Simulation summary

Q: What does OFR2 give for the La-Nb-Al compound LaNb2Al4 [I4/mmm]?
A: The cell volume V is 266.0 Å³, the number of formula units Z is 2 and the volume per atom is 19.00 Å³.

Task: estimate the GFN1-xTB (tight binding) result for GeC [Cm].
Answer: unit cell volume 203.4 Å³ and number of formula units Z 8

Q: What does r2SCAN+rVV10 give for cadmium manganese germanide (CdMnGe) [P4/nmm]?
A: The cell volume (6 atoms) is 107.9 Å³ and the volume per atom is 17.98 Å³.

Q: What does DFT-PBEsol give for Ga3AlAsP2Sb [Pm]?
A: The unit cell volume is 181.6 Å³ and the number of formula units Z is 1.

Q: What does DFT-r2SCAN give for the Lu-Zn compound LuZn12 [I4/mmm]?
A: The volume of the unit cell (Z = 2) is 386.9 Å³.

Q: What does r2SCAN+rVV10 give for CdAlAsS [R3m]?
A: The conventional cell volume (hexagonal axes, Z = 3) is 283.2 Å³.

Q: What does DFT-PBEsol give for Fr3Cs3H2Br4 [C2/m]?
A: The cell volume V (Z = 2) is 1021 Å³.

Task: estimate the r2SCAN+rVV10 result for nickel tin fluoride (Ni2SnF6) [P-31m].
Answer: conventional cell volume 121.2 Å³, number of atoms in the cell 9 and volume per atom 13.47 Å³

Q: What does DFT-r2SCAN give for indium molybdenum oxide (InMo2O2) [R-3m]?
A: The conventional cell volume (hexagonal axes) is 206.2 Å³ and the number of atoms in the cell is 15.

Task: estimate the WC result for Zr2Sn [P63/mmc].
Answer: cell volume (Z = 2) 129.9 Å³

Q: What does rev-vdW-DF2 give for stibnite Sb2S3?
A: The cell volume V is 484.5 Å³, the number of atoms in the cell is 20 and the volume per atom is 24.22 Å³.

Q: What does MACE-MPA-0 (machine-learned potential) give for the Ni-Co-Cu-Bi compound Ni5CoCu4Bi2 [Cm]?
A: The volume of the conventional unit cell is 335.0 Å³ and the number of atoms in the cell is 24.

Task: estimate the HSE12 result for L10 VRh.
Answer: unit cell volume 26.19 Å³, number of formula units Z 1 and volume per atom 13.09 Å³

Task: estimate the DFT-r2SCAN result for zirconium indium nitride (Zr4In2N) [I4_1/amd].
Answer: volume of the unit cell (Z = 4) 547.7 Å³

Task: estimate the DFT-HSE06 result for the Mg-Cu-In compound Mg3Cu2In [P4/mmm].
Answer: unit cell volume 109.1 Å³, number of atoms in the cell 6 and volume per atom 18.18 Å³

Task: estimate the DFT-r2SCAN result for Sr5TaN5 [Pbcm].
Answer: unit cell volume (44 atoms) 841.7 Å³

Task: estimate the r2SCAN+rVV10 result for thallium protactinium plutonium sulfide (Tl2PaPu2S6) [C2/m].
Answer: volume of the conventional unit cell (22 atoms) 640.6 Å³

Q: What does PET-OMAD-S (machine-learned potential) give for TaNbN2 [Pm]?
A: The unit cell volume is 135.5 Å³, the number of atoms in the cell is 12 and the volume per atom is 11.29 Å³.

Q: What does rVV10 give for the W-Mo compound WMo [Cmmm]?
A: The unit cell volume is 65.22 Å³ and the number of formula units Z is 2.

Task: estimate the DFT-r2SCAN result for PbO [P213].
Answer: volume of the conventional unit cell 157.8 Å³ and number of formula units Z 4

Task: estimate the vdW-DF-C09 result for Na2BaSiSe4 [I-42m].
Answer: cell volume (16 atoms) 439.5 Å³ and volume per atom 27.47 Å³

Q: What does DFT-r2SCAN give for KZr2O2N [R-3m]?
A: The unit cell volume (hexagonal axes) is 483.5 Å³ and the number of atoms in the cell is 36.

Task: estimate the DFT-PBEsol result for the V-Rh-Pt compound V5RhPt4 [P4/mmm].
Answer: volume of the conventional unit cell 136.6 Å³ and number of atoms in the cell 10

Q: What does DFT-r2SCAN give for beryllium phosphide (BeP2) [I4_1/amd]?
A: The volume of the conventional unit cell (Z = 4) is 187.9 Å³.

Task: estimate the r2SCAN+rVV10 result for sodium silver iodide (NaAgI2) [P4/mmm].
Answer: cell volume 119.2 Å³, number of formula units Z 1 and volume per atom 29.80 Å³

Task: estimate the DFT-r2SCAN result for barium magnesium oxide (Ba2MgO3) [Cmc2_1].
Answer: cell volume V (24 atoms) 449.8 Å³

Q: What does MACE-MPA-0 (machine-learned potential) give for titanium tantalum molybdenum oxide (TiTa2MoO6) [R3] (remark: doubtful: it relaxed to a cell whose proportions differ from the given one's by over 8%)?
A: The unit-cell volume (hexagonal axes, Z = 3) is 357.2 Å³.

Q: What does DFT-r2SCAN give for wurtzite GaP?
A: The volume of the unit cell is 81.04 Å³ and the number of formula units Z is 2.

Q: What does DFT-r2SCAN give for copper oxide (Cu2O) [Cmcm]?
A: The volume of the unit cell (12 atoms) is 156.8 Å³.

Task: estimate the PET-OMat-S (machine-learned potential) result for the Co-Ni-Ga compound Co2NiGa [F-43m].
Answer: unit cell volume 184.8 Å³ and number of formula units Z 4

Q: What does PET-OMAD-S (machine-learned potential) give for PbSi6C3Ge4 [Imm2]?
A: The cell volume (Z = 2) is 487.4 Å³.

Task: estimate the PET-OMat-S (machine-learned potential) result for Li2MnN2 [P-3m1].
Answer: unit cell volume 42.30 Å³, number of atoms in the cell 5 and volume per atom 8.459 Å³